Simulation summary

Rb3LuBr6 in R-3 by HSE06+BSE (remark: doubtful) → exciton binding energy (lowest direct state) 1.287 eV, energy of the first bright exciton 4.445 eV, refractive index at 589 nm including excitonic effects 1.857
S4 Te1 Zr1 in C2/m, two-dimensional structure, 1L by HSE06+BSE → exciton binding energy (lowest direct state) 0.479 eV, energy of the first bright exciton 1.328 eV
thortveitite-type zinc pyrovanadate, +1.8% shear deformation between [010] and [100] by HSE06+BSE → exciton binding energy (lowest direct state) 1.105 eV, energy of the first bright exciton 2.928 eV, refractive index at 589 nm including excitonic effects 2.231
C4H12F4O2S2Ge2 in P-1, at a pressure of 4.5 GPa by HSE06+BSE → exciton binding energy (lowest direct state) 1.061 eV, energy of the first bright exciton 4.413 eV, refractive index at 589 nm including excitonic effects 1.940
Mg2YbWO6 in R3 by HSE06+BSE → exciton binding energy (lowest direct state) 1.258 eV, energy of the first bright exciton 3.937 eV, refractive index at 589 nm including excitonic effects 2.143
C14H24Si2 in C2/m by HSE06+BSE → exciton binding energy (lowest direct state) 2.516 eV, refractive index at 589 nm including excitonic effects 1.745
CO2 in P42/mnm, at 6 GPa by G0W0+BSE → exciton binding energy (lowest direct state) 3.963 eV, refractive index at 589 nm including excitonic effects 1.600; vs experiment: CO2 (solid, Pa-3) at ambient pressure: refractive index = 1.41 (at 589 nm)
Sr2AlNbO6 in Fm-3m, +1% biaxial strain in the (110) plane by HSE06+BSE → exciton binding energy (lowest direct state) 0.698 eV, refractive index at 589 nm including excitonic effects 2.197
C10H10Cl2HgN6O2 in P-1 by G0W0+BSE → exciton binding energy (lowest direct state) 2.318 eV, refractive index at 589 nm including excitonic effects 1.782
Hf1 N2 O1 Zr1 in I4mm by HSE06+BSE → exciton binding energy (lowest direct state) 0.337 eV, energy of the first bright exciton 2.851 eV, refractive index at 589 nm including excitonic effects 2.515
Al3 O14 Sb1 Si2 Sr3 in P321, -0.75% equibiaxial strain in (0001) by HSE06+BSE → exciton binding energy (lowest direct state) 1.065 eV, energy of the first bright exciton 5.055 eV, refractive index at 589 nm including excitonic effects 1.794
α-quartz germania by HSE06+BSE → exciton binding energy (lowest direct state) 0.817 eV, energy of the first bright exciton 4.808 eV, refractive index at 589 nm including excitonic effects 1.800; vs experiment: refractive index = 1.735 (quartz)
O3 Pb1 Zn2 in Immm, at a pressure of 5 GPa by HSE06+BSE → exciton binding energy (lowest direct state) 0.321 eV, energy of the first bright exciton 2.639 eV, refractive index at 589 nm including excitonic effects 2.776
LuScB2O6 in R-3, +0.5% uniaxial strain along [0001] by HSE06+BSE (remark: doubtful) → exciton binding energy (lowest direct state) 0.993 eV, energy of the first bright exciton 5.586 eV, refractive index at 589 nm including excitonic effects 1.914
Cs3 P1 S3 in R3m by evGW0+BSE → exciton binding energy (lowest direct state) 1.118 eV, energy of the first bright exciton 3.754 eV, refractive index at 589 nm including excitonic effects 2.022
copper(I) tetracyanoborate in P-43m, -3% strain applied along the [001] axis by evGW0+BSE → exciton binding energy (lowest direct state) 1.562 eV, energy of the first bright exciton 4.303 eV, refractive index at 589 nm including excitonic effects 1.814